DFT (PBEsol) gives K7NaS4 [P-43m] a transverse speed of sound in a polycrystal of 2.260 km/s and an elastic Debye temperature of 237.4 K.

DFT (PBEsol) gives antifluorite lithium selenide [Fm-3m] a shear modulus (Hill average) of 26.98 GPa, a Young's modulus (Hill average) of 64.54 GPa, an elastic constant C11 of 68.46 GPa, an elastic constant C12 of 18.86 GPa and an elastic constant C44 of 28.54 GPa.

DFT (r2SCAN) gives BaS3 [P-421m] a net magnetic moment of 0.00 μB per atom.

rev-vdW-DF2 gives SnPbS2 [P21/m] (4 + 4 superlattice) a density of 6.330 g/cm³, a mean distance to the nearest neighbour of 2.721 Å, a lattice constant a of 4.262 Å, a lattice constant b of 4.125 Å, a lattice constant c of 23.32 Å and a β of the conventional cell of 93.54 °. In the lab, SnPbS2 (teallite, Pnma) shows a density of 6.501 g/cm³.